| crystal | symmetry | theory | result |
|---|---|---|---|
| GaInCa2S5 | Cmc21, No. 36 | r2SCAN meta-GGA | zz component of the In electric-field-gradient tensor in its principal axis system 2.82 ×10²¹ V/m²; indium electric field gradient (EFG) asymmetry parameter 0.42; modulus of the indium nuclear quadrupole coupling e²Qq/h 52.7 MHz; max. NQR freq. (In) 8.65 MHz; zz component of the Ga electric-field-gradient tensor in its principal axis system -4.02 ×10²¹ V/m²; gallium electric field gradient (EFG) asymmetry parameter 0.64 |
| NiAs-type barium oxide | P63/mmc, No. 194 | r2SCAN meta-GGA | zz component of the Ba electric-field-gradient tensor in its principal axis system -12.6 ×10²¹ V/m²; barium electric field gradient (EFG) asymmetry parameter 0.00; modulus of the barium nuclear quadrupole coupling e²Qq/h 72.2 MHz; max. NQR freq. (Ba) 36.1 MHz; zz component of the O electric-field-gradient tensor in its principal axis system -0.107 ×10²¹ V/m²; oxygen electric field gradient (EFG) asymmetry parameter 0.00 |
| BiSn2In2 | I4/mmm, No. 139 | r²SCAN+rVV10 | zz component of the In electric-field-gradient tensor in its principal axis system -1.71 ×10²¹ V/m²; indium electric field gradient (EFG) asymmetry parameter 0.00; modulus of the indium nuclear quadrupole coupling e²Qq/h 31.8 MHz; max. NQR freq. (In) 5.31 MHz; zz component of the Sn electric-field-gradient tensor in its principal axis system -3.58 ×10²¹ V/m²; tin electric field gradient (EFG) asymmetry parameter 0.00 |
| Zn2BaSb2 | Pnma, No. 62 | r²SCAN+rVV10 | zz component of the Ba electric-field-gradient tensor in its principal axis system -2.91 ×10²¹ V/m²; barium electric field gradient (EFG) asymmetry parameter 0.91; modulus of the barium nuclear quadrupole coupling e²Qq/h 16.6 MHz; max. NQR freq. (Ba) 9.38 MHz |
| PaCa3Na2S6 | C2/m, No. 12 | r2SCAN meta-GGA | zz component of the Na electric-field-gradient tensor in its principal axis system 0.107 ×10²¹ V/m²; sodium electric field gradient (EFG) asymmetry parameter 0.22; modulus of the sodium nuclear quadrupole coupling e²Qq/h 0.268 MHz; max. NQR freq. (Na) 0.135 MHz |
| Zn5AgNi2Mg2 | P4/mbm, No. 127 | r2SCAN meta-GGA | zz component of the Mg electric-field-gradient tensor in its principal axis system -2.31 ×10²¹ V/m²; magnesium electric field gradient (EFG) asymmetry parameter 0.32; modulus of the magnesium nuclear quadrupole coupling e²Qq/h 11.1 MHz; max. NQR freq. (Mg) 3.27 MHz; zz component of the Ni electric-field-gradient tensor in its principal axis system -1.08 ×10²¹ V/m²; nickel electric field gradient (EFG) asymmetry parameter 0.56 |
| UTl2RbI6 | R3, No. 146 | r²SCAN+U | zz component of the Rb electric-field-gradient tensor in its principal axis system 1.02 ×10²¹ V/m²; rubidium electric field gradient (EFG) asymmetry parameter 0.00; modulus of the rubidium nuclear quadrupole coupling e²Qq/h 3.28 MHz; max. NQR freq. (Rb) 1.64 MHz |
| Bi2Sn2Ca | R-3m, No. 166 | r²SCAN+rVV10 | zz component of the Ca electric-field-gradient tensor in its principal axis system 0.26 ×10²¹ V/m²; calcium electric field gradient (EFG) asymmetry parameter 0.00; modulus of the calcium nuclear quadrupole coupling e²Qq/h 0.254 MHz; max. NQR freq. (Ca) 0.054 MHz; zz component of the Sn electric-field-gradient tensor in its principal axis system -3.38 ×10²¹ V/m²; tin electric field gradient (EFG) asymmetry parameter 0.00 |
| AlGaPd6 | Cmmm, No. 65 | r2SCAN meta-GGA | zz component of the Ga electric-field-gradient tensor in its principal axis system 6.74 ×10²¹ V/m²; gallium electric field gradient (EFG) asymmetry parameter 0.37; modulus of the gallium nuclear quadrupole coupling e²Qq/h 27.9 MHz; max. NQR freq. (Ga) 14.2 MHz; zz component of the Al electric-field-gradient tensor in its principal axis system 2.33 ×10²¹ V/m²; aluminum electric field gradient (EFG) asymmetry parameter 0.32 |
| ScCm2NbO7 | Imma, No. 74 | r2SCAN meta-GGA | zz component of the Sc electric-field-gradient tensor in its principal axis system 4.74 ×10²¹ V/m²; scandium electric field gradient (EFG) asymmetry parameter 0.59; modulus of the scandium nuclear quadrupole coupling e²Qq/h 25.2 MHz; max. NQR freq. (Sc) 5.21 MHz; zz component of the Nb electric-field-gradient tensor in its principal axis system 12.0 ×10²¹ V/m²; niobium electric field gradient (EFG) asymmetry parameter 0.32 |
| CoGa3 | Pnma | r2SCAN meta-GGA | zz component of the Co electric-field-gradient tensor in its principal axis system -1.17 ×10²¹ V/m²; cobalt electric field gradient (EFG) asymmetry parameter 0.99; modulus of the cobalt nuclear quadrupole coupling e²Qq/h 11.9 MHz; max. NQR freq. (Co) 2.27 MHz |
| V5As4 | I4/m, No. 87 | r2SCAN meta-GGA | zz component of the As electric-field-gradient tensor in its principal axis system -9.28 ×10²¹ V/m²; arsenic electric field gradient (EFG) asymmetry parameter 0.00; modulus of the arsenic nuclear quadrupole coupling e²Qq/h 69.7 MHz; max. NQR freq. (As) 34.9 MHz |
| SnCuLaTeSe2 | Cmcm, No. 63 | r²SCAN+rVV10 | zz component of the Se electric-field-gradient tensor in its principal axis system 6.55 ×10²¹ V/m²; selenium electric field gradient (EFG) asymmetry parameter 0.65 |
| MgSr2SbO6 | Fm-3m, No. 225 | r2SCAN meta-GGA | zz component of the Sr electric-field-gradient tensor in its principal axis system 0.00 ×10²¹ V/m²; zz component of the Mg electric-field-gradient tensor in its principal axis system 0.00 ×10²¹ V/m²; zz component of the Sb electric-field-gradient tensor in its principal axis system 0.00 ×10²¹ V/m²; zz component of the O electric-field-gradient tensor in its principal axis system 4.19 ×10²¹ V/m²; oxygen electric field gradient (EFG) asymmetry parameter 0.00; modulus of the oxygen nuclear quadrupole coupling e²Qq/h 2.59 MHz |
| In5ZnLa | P4/mmm, No. 123 | r2SCAN meta-GGA | zz component of the La electric-field-gradient tensor in its principal axis system 0.97 ×10²¹ V/m²; lanthanum electric field gradient (EFG) asymmetry parameter 0.00; modulus of the lanthanum nuclear quadrupole coupling e²Qq/h 4.85 MHz; max. NQR freq. (La) 1.04 MHz; zz component of the Zn electric-field-gradient tensor in its principal axis system -0.45 ×10²¹ V/m²; zinc electric field gradient (EFG) asymmetry parameter 0.00 |
| AlLaCa2O | P4/mmm, No. 123 | r2SCAN meta-GGA | zz component of the O electric-field-gradient tensor in its principal axis system -1.05 ×10²¹ V/m²; oxygen electric field gradient (EFG) asymmetry parameter 0.00; modulus of the oxygen nuclear quadrupole coupling e²Qq/h 0.648 MHz; max. NQR freq. (O) 0.194 MHz |
| CsNiC2N2Br | I4/mmm, No. 139 | r2SCAN meta-GGA | zz component of the N electric-field-gradient tensor in its principal axis system -5.64 ×10²¹ V/m²; nitrogen electric field gradient (EFG) asymmetry parameter 0.18; modulus of the nitrogen nuclear quadrupole coupling e²Qq/h 2.79 MHz; max. NQR freq. (N) 2.22 MHz; zz component of the Br electric-field-gradient tensor in its principal axis system 18.8 ×10²¹ V/m²; bromine electric field gradient (EFG) asymmetry parameter 0.00 |
| Bi3GaTe6 | Cmc21 | r²SCAN+rVV10 | zz component of the Ga electric-field-gradient tensor in its principal axis system -3.38 ×10²¹ V/m²; gallium electric field gradient (EFG) asymmetry parameter 0.20; modulus of the gallium nuclear quadrupole coupling e²Qq/h 14.0 MHz; max. NQR freq. (Ga) 7.03 MHz |
| TcUC2 | Pnma, No. 62 | r2SCAN meta-GGA | zz component of the Tc electric-field-gradient tensor in its principal axis system 8.86 ×10²¹ V/m²; technetium electric field gradient (EFG) asymmetry parameter 0.64; modulus of the technetium nuclear quadrupole coupling e²Qq/h 27.6 MHz; max. NQR freq. (Tc) 4.45 MHz |
| Al4AgSr | Cmcm, No. 63 | r2SCAN meta-GGA | zz component of the Sr electric-field-gradient tensor in its principal axis system 3.64 ×10²¹ V/m²; strontium electric field gradient (EFG) asymmetry parameter 0.28; modulus of the strontium nuclear quadrupole coupling e²Qq/h 26.8 MHz; max. NQR freq. (Sr) 4.44 MHz; zz component of the Ag electric-field-gradient tensor in its principal axis system 1.01 ×10²¹ V/m²; silver electric field gradient (EFG) asymmetry parameter 0.14 |
| GaTi6Ge | P-6m2, No. 187 | r2SCAN meta-GGA | zz component of the Ga electric-field-gradient tensor in its principal axis system -1.57 ×10²¹ V/m²; gallium electric field gradient (EFG) asymmetry parameter 0.00; modulus of the gallium nuclear quadrupole coupling e²Qq/h 6.49 MHz; max. NQR freq. (Ga) 3.25 MHz; zz component of the Ge electric-field-gradient tensor in its principal axis system -1.94 ×10²¹ V/m²; germanium electric field gradient (EFG) asymmetry parameter 0.00 |
| Zr3CaN4 | P63/mmc, No. 194 | r2SCAN meta-GGA | zz component of the Ca electric-field-gradient tensor in its principal axis system -3.47 ×10²¹ V/m²; calcium electric field gradient (EFG) asymmetry parameter 0.00; modulus of the calcium nuclear quadrupole coupling e²Qq/h 3.42 MHz; max. NQR freq. (Ca) 0.733 MHz |
| NbTi4Te8 | C2/m, No. 12 | r²SCAN+rVV10 | zz component of the Nb electric-field-gradient tensor in its principal axis system -5.24 ×10²¹ V/m²; niobium electric field gradient (EFG) asymmetry parameter 0.30; modulus of the niobium nuclear quadrupole coupling e²Qq/h 40.5 MHz; max. NQR freq. (Nb) 6.71 MHz |
| CoFe4B2P | I4/mcm, No. 140 | r2SCAN meta-GGA | zz component of the Fe electric-field-gradient tensor in its principal axis system 2.24 ×10²¹ V/m²; iron electric field gradient (EFG) asymmetry parameter 0.49; zz component of the Co electric-field-gradient tensor in its principal axis system 4.00 ×10²¹ V/m²; cobalt electric field gradient (EFG) asymmetry parameter 0.00; modulus of the cobalt nuclear quadrupole coupling e²Qq/h 40.6 MHz; max. NQR freq. (Co) 8.70 MHz |
| ZnLaAsN | P63mc, No. 186 | r2SCAN meta-GGA | zz component of the N electric-field-gradient tensor in its principal axis system 2.61 ×10²¹ V/m²; nitrogen electric field gradient (EFG) asymmetry parameter 0.00; modulus of the nitrogen nuclear quadrupole coupling e²Qq/h 1.29 MHz; max. NQR freq. (N) 0.966 MHz |
| cubic double perovskite barium holmium tantalate | - | r2SCAN meta-GGA | zz component of the Ba electric-field-gradient tensor in its principal axis system 0.00 ×10²¹ V/m²; zz component of the Ho electric-field-gradient tensor in its principal axis system 0.00 ×10²¹ V/m²; zz component of the Ta electric-field-gradient tensor in its principal axis system 0.00 ×10²¹ V/m²; zz component of the O electric-field-gradient tensor in its principal axis system -0.86 ×10²¹ V/m²; oxygen electric field gradient (EFG) asymmetry parameter 0.00; modulus of the oxygen nuclear quadrupole coupling e²Qq/h 0.534 MHz |
| Al2In2RhSr | Pmma, No. 51 | r2SCAN meta-GGA | zz component of the Sr electric-field-gradient tensor in its principal axis system -3.27 ×10²¹ V/m²; strontium electric field gradient (EFG) asymmetry parameter 0.99; modulus of the strontium nuclear quadrupole coupling e²Qq/h 24.1 MHz; max. NQR freq. (Sr) 3.68 MHz; zz component of the Rh electric-field-gradient tensor in its principal axis system -1.22 ×10²¹ V/m²; rhodium electric field gradient (EFG) asymmetry parameter 0.23 |
| NbZr3Sb | C2/m, No. 12 | r2SCAN meta-GGA | zz component of the Nb electric-field-gradient tensor in its principal axis system 5.83 ×10²¹ V/m²; niobium electric field gradient (EFG) asymmetry parameter 0.31; modulus of the niobium nuclear quadrupole coupling e²Qq/h 45.1 MHz; max. NQR freq. (Nb) 7.46 MHz; zz component of the Sb electric-field-gradient tensor in its principal axis system 8.44 ×10²¹ V/m²; antimony electric field gradient (EFG) asymmetry parameter 0.05 |
| Y4La2Sb3N2 | I4/mmm, No. 139 | r²SCAN+rVV10 | zz component of the La electric-field-gradient tensor in its principal axis system -13.1 ×10²¹ V/m²; lanthanum electric field gradient (EFG) asymmetry parameter 0.00; modulus of the lanthanum nuclear quadrupole coupling e²Qq/h 65.4 MHz; max. NQR freq. (La) 14.0 MHz; zz component of the Y electric-field-gradient tensor in its principal axis system -15.7 ×10²¹ V/m²; yttrium electric field gradient (EFG) asymmetry parameter 0.09 |
| BiCaF5 | C2/c, No. 15 | r2SCAN meta-GGA | zz component of the Ca electric-field-gradient tensor in its principal axis system -3.68 ×10²¹ V/m²; calcium electric field gradient (EFG) asymmetry parameter 0.34; modulus of the calcium nuclear quadrupole coupling e²Qq/h 3.63 MHz; max. NQR freq. (Ca) 0.770 MHz; zz component of the Bi electric-field-gradient tensor in its principal axis system 25.2 ×10²¹ V/m²; bismuth electric field gradient (EFG) asymmetry parameter 0.44 |
| AlSrLiSb2 | P3m1, No. 156 | r²SCAN+rVV10 | zz component of the Li electric-field-gradient tensor in its principal axis system 0.083 ×10²¹ V/m²; lithium electric field gradient (EFG) asymmetry parameter 0.00; modulus of the lithium nuclear quadrupole coupling e²Qq/h 0.081 MHz; max. NQR freq. (Li) 0.040 MHz; zz component of the Sr electric-field-gradient tensor in its principal axis system -0.26 ×10²¹ V/m²; strontium electric field gradient (EFG) asymmetry parameter 0.00 |
| ScY4S4 | I4/m, No. 87 | r2SCAN meta-GGA | zz component of the S electric-field-gradient tensor in its principal axis system 0.56 ×10²¹ V/m²; sulfur electric field gradient (EFG) asymmetry parameter 0.87; modulus of the sulfur nuclear quadrupole coupling e²Qq/h 0.943 MHz; max. NQR freq. (S) 0.527 MHz |